Simulation summary

## monoclinic MnFeF6 [C2/c, #15]
r²SCAN+U results
unit cell volume (Z = 8): 807.7 Å³

## rhombohedral Y3AlN4 [R-3m, #166]
PBEsol results
unit cell volume (hexagonal axes, Z = 3): 307.5 Å³

## monoclinic Sn3Ge3S2Se2Te2 [Cm, #8]
optB88-vdW results
conventional cell volume (Z = 2): 659.2 Å³

## cubic BaSrHf2O6 [Fm-3m, #225]
r2SCAN results
unit cell volume: 571.2 Å³
number of atoms in the cell: 40

## orthorhombic Eu2Bi3 [Immm, #71]
PET-OMat-S (machine-learned potential) results
volume of the unit cell: 344.2 Å³
number of formula units Z: 2

## rhombohedral hafnium carbide (HfC) [R3m, #160]
MACE-MPA-0 (machine-learned potential) results
volume of the unit cell (hexagonal axes, 42 atoms): 661.9 Å³

## tetragonal Au2CuSi [P4/mmm, #123]
MACE-MPA-0 (machine-learned potential) results
cell volume V (Z = 1): 63.55 Å³

## Sr2LuNbO6 double perovskite
r2SCAN results
conventional cell volume (Z = 2): 275.4 Å³

## cubic HfV4W [F-43m, #216]
PBEsol results
unit cell volume (Z = 4): 352.2 Å³

## orthorhombic HfZr2Tl6Ga3 [Fmmm, #69]
PET-MAD-S 1.6 (machine-learned potential) results
conventional cell volume (Z = 4): 1040 Å³

## tetragonal Y5Co2Ga [I4/mcm, #140]
r2SCAN results
unit cell volume: 772.8 Å³
number of formula units Z: 4

## tetragonal InBN2 [P-4m2, #115]
PBEsol results
unit cell volume (Z = 1): 39.50 Å³
volume per atom: 9.874 Å³

## tetragonal Ba2PtSe [P4/mmm, #123]
PET-MAD-S 1.6 (machine-learned potential) results
unit cell volume: 138.2 Å³
number of formula units Z: 1
volume per atom: 34.56 Å³

## tetragonal TiTaNiGe5 [P4/mmm, #123]
r2SCAN results
unit cell volume (Z = 1): 124.4 Å³
volume per atom: 15.55 Å³

## hexagonal Ti2Mo4ZnSnC4 [P-6m2, #187]
r2SCAN results
unit-cell volume (12 atoms): 150.1 Å³
volume per atom: 12.51 Å³

## tetragonal SrCuO2
SevenNet-l3i5 (machine-learned potential) results
volume of the unit cell (4 atoms): 54.23 Å³

## Nb9Rh [P4/m]
PBE results
volume of the unit cell (Z = 1): 176.6 Å³
volume per atom: 17.66 Å³

## orthorhombic Cs2CdI2Br2 [Ama2, #40]
r²SCAN+rVV10 results
volume of the unit cell (28 atoms): 1233 Å³

## cubic CdZnGa4O8 [F-43m, #216]
PBEsol results
unit-cell volume: 612.7 Å³
number of atoms in the cell: 56
volume per atom: 10.94 Å³

## tetragonal Cr4Sn [I4/m, #87]
r2SCAN results
cell volume V (10 atoms): 129.9 Å³

## tetragonal BeCdSnGeP4 [I-4, #82]
PBEsol results
cell volume: 334.0 Å³
number of formula units Z: 2

## cesium bismuth bromide perovskite
rev-vdW-DF2 results
volume of the unit cell: 547.8 Å³
number of formula units Z: 1

## rhombohedral B8AsP [R3m, #160]
r²SCAN+rVV10 results
volume of the conventional unit cell (hexagonal axes): 1454 Å³
number of atoms in the cell: 150
volume per atom: 9.690 Å³

## orthorhombic Cs4TeI2 [Cmmm, #65]
r2SCAN results
cell volume: 990.1 Å³
number of atoms in the cell: 14

## cubic TlAlO2 [Fd-3m, #227]
PET-OMAD-S (machine-learned potential) results
unit cell volume (Z = 8): 513.5 Å³

## Pb6Sn4Se4TeS5 [Pm]
PET-MAD-S 1.6 (machine-learned potential) results
unit-cell volume: 572.7 Å³
number of formula units Z: 1
volume per atom: 28.64 Å³

## orthorhombic TiRu6Al [Pmm2, #25]
PET-OMat-S (machine-learned potential) results
volume of the unit cell (8 atoms): 112.8 Å³
volume per atom: 14.10 Å³

## tetragonal Fe6NiGe [P4/mmm, #123]
PET-OMat-S (machine-learned potential) results
remark: doubtful: it relaxed to a cell whose proportions differ from the given one's by over 8%
volume of the conventional unit cell: 93.48 Å³
number of atoms in the cell: 8
volume per atom: 11.68 Å³

## MnPS3 [C2/m]
rev-vdW-DF2 results
cell volume V (Z = 4): 398.5 Å³

## triclinic BiSb3Ge2O10 [P1, #1]
MACE-MPA-0 (machine-learned potential) results
volume of the conventional unit cell: 249.8 Å³
number of formula units Z: 1

## orthorhombic HfTi2Au2NiAl3 [Amm2, #38]
MACE-MPA-0 (machine-learned potential) results
cell volume: 297.9 Å³
number of atoms in the cell: 18
volume per atom: 16.55 Å³

## BaBe2Si2O7 [Pmn21]
r2SCAN results
volume of the conventional unit cell: 268.1 Å³
number of atoms in the cell: 24
volume per atom: 11.17 Å³